[PBEsol] AgAl3Ti4 in I4/mmm: density of states within about 0.2 eV of the Fermi level = 0.860 states/eV per atom
[r2SCAN] La2Rh2Ag in P2/m: density of states within about 0.2 eV of the Fermi level = 0.520 states/eV per atom
[PBEsol] BaSr, (001) film, about 10 Å thick: density of states within about 0.2 eV of the Fermi level = 1.461 states/eV per atom
[optPBE-vdW] MgScNi in P-62m, (10-10) surface, 6.1 Å film: density of states within about 0.2 eV of the Fermi level = 0.896 states/eV per atom
[LDA] ReRu3 in P63/mmc (remark: doubtful): density of states within about 0.2 eV of the Fermi level = 0.692 states/eV per atom
[rVV10] 6R-TaSe2 in R3m, +1% biaxial strain in the (0001) plane, other dimensions held: density of states within about 0.2 eV of the Fermi level = 0.682 states/eV per atom, energy relative to the unstrained cell = 2.457 meV/atom, mean in-plane stress, positive in tension = 1.711 GPa
[PBEsol+SOC] ordered Sn0.25Si0.25Ge0.5 in P3m1: density of states within about 0.2 eV of the Fermi level = 0.105 states/eV per atom
[PBEsol] HgTe in P63/mmc: density of states within about 0.2 eV of the Fermi level = 0.425 states/eV per atom, mean Fermi velocity = 7.066 10⁵ m/s
[PBEsol] Sc3GaO in C2/c: density of states within about 0.2 eV of the Fermi level = 0.486 states/eV per atom, energy relative to the Pm-3m structure = 128.7 meV/atom
[LDA] Cu2GaPd4Y in R-3m: density of states within about 0.2 eV of the Fermi level = 0.444 states/eV per atom
[LAK] Ta2Ti3W in Amm2, at the lattice parameters of Ta2WMo3: density of states within about 0.2 eV of the Fermi level = 1.254 states/eV per atom
[r2SCAN] CHfNNb in P4/mmm: density of states within about 0.2 eV of the Fermi level = 0.351 states/eV per atom, mean Fermi velocity = 8.033 10⁵ m/s, shear modulus (Hill average) = 187.0 GPa, Young's modulus (Hill average) = 463.4 GPa, elastic constant C11 = 560.2 GPa, elastic constant C12 = 227.5 GPa
[r2SCAN] ordered Mg0.6Zn0.2Cd0.2 in Imm2: density of states within about 0.2 eV of the Fermi level = 0.281 states/eV per atom
[r2SCAN] Al4CuNiRh2 in Amm2, at the lattice parameters of Co2NiCuAl4: density of states within about 0.2 eV of the Fermi level = 0.342 states/eV per atom, shear modulus (Hill average) = 106.3 GPa, Young's modulus (Hill average) = 281.1 GPa, Poisson's ratio (Hill average) = 0.322, longitudinal speed of sound in a polycrystal = 7.263 km/s, transverse speed of sound in a polycrystal = 3.719 km/s
[HSE12s] L10 RhTi (remark: doubtful: the average over energy may be far from the value at the Fermi level itself, and can even change the other way): density of states within about 0.2 eV of the Fermi level = 0.780 states/eV per atom
[r2SCAN-L] ordered Sr3Al0.5In0.5O in Fm-3m, (001) biaxial strain, ε = -1.5%: density of states within about 0.2 eV of the Fermi level = 0.858 states/eV per atom
[LDA] Ca2Co2Ge2C in C2/m: density of states within about 0.2 eV of the Fermi level = 0.597 states/eV per atom
[LDA] NbRhAu in I4mm, (110) surface, 4.7 Å film: density of states within about 0.2 eV of the Fermi level = 0.839 states/eV per atom
[LDA] HfS6SnTa in Cm: density of states within about 0.2 eV of the Fermi level = 0.246 states/eV per atom
[r2SCAN] CoGa5Hf in P4/mmm: density of states within about 0.2 eV of the Fermi level = 0.327 states/eV per atom
[LDA] As2BaRu2, thin (101)-oriented layer, roughly 8 angstroms thick, using the ordered phase's crystallographic axes: density of states within about 0.2 eV of the Fermi level = 0.964 states/eV per atom
[HSE06] Pt2S4TaTe2 in C2/m, (001) biaxial strain, ε = +1.5% (remark: doubtful: the run may have ended in a false, metastable or unconverged electronic or spin state): density of states within about 0.2 eV of the Fermi level = 0.276 states/eV per atom
[SG4] Hf2WAl3 in R-3m, -1.5% uniaxial strain along [0001]: density of states within about 0.2 eV of the Fermi level = 0.642 states/eV per atom, energy relative to the unstrained cell = 2.884 meV/atom, uniaxial stress, positive in tension = -3.628 GPa
[HSE06] ordered Sr0.5Ca0.5Co2C2 in I422: density of states within about 0.2 eV of the Fermi level = 0.292 states/eV per atom
[r2SCAN] Li8In in I4/mmm (remark: doubtful: the k-mesh, or the interpolation on it, may be too coarse): density of states within about 0.2 eV of the Fermi level = 0.372 states/eV per atom
[LDA] Pt4Si3Sr2 in I-4m2, (100) biaxial strain, ε = -3%: density of states within about 0.2 eV of the Fermi level = 0.547 states/eV per atom, energy relative to the unstrained cell = 19.75 meV/atom, mean in-plane stress, positive in tension = -5.751 GPa
[r2SCAN] GeHfTi in P-62m, +1% [11-20] uniaxial strain: density of states within about 0.2 eV of the Fermi level = 0.457 states/eV per atom, energy relative to the unstrained cell = 1.046 meV/atom, uniaxial stress, positive in tension = 2.069 GPa
[AM05+SOC] IrNi2Si4V2 in P3m1, +2% [0001] uniaxial strain: density of states within about 0.2 eV of the Fermi level = 0.625 states/eV per atom, largest spin moment on one atom = 0.563 μB, largest orbital moment on one atom, in size = 0.017 μB
[SG4] Cu2FeGa4 in I4/mmm, -3% biaxial strain in (100), no Poisson relaxation: density of states within about 0.2 eV of the Fermi level = 0.466 states/eV per atom, energy relative to the unstrained cell = 26.74 meV/atom, mean in-plane stress, positive in tension = -11.03 GPa
[AM05] AsScTe in P4/nmm: density of states within about 0.2 eV of the Fermi level = 0.349 states/eV per atom
[BLYP] AgCuHf4 in P4/mmm: density of states within about 0.2 eV of the Fermi level = 0.542 states/eV per atom
[LAK] Zr4CN3 in Pmmm: density of states within about 0.2 eV of the Fermi level = 0.308 states/eV per atom